GaLiN (P-3m1) / Meep, on r²SCAN with the gap of HSE06 / extinction ratio of the wire-grid polarizer at 193 nm: 34.5 dB / wire-grid pass-axis transmission (193 nm): 21 %